{"formula": "Tl5Te2Cl", "sg": "I4/mcm", "xc": "r2SCAN+rVV10", "energy spacing of the two uppermost valence bands [eV]": 0.21}
{"formula": "KAgAl₂Cl₈", "sg": "R3̄", "xc": "r2SCAN+rVV10", "energy spacing of the two uppermost valence bands [eV]": 0.00}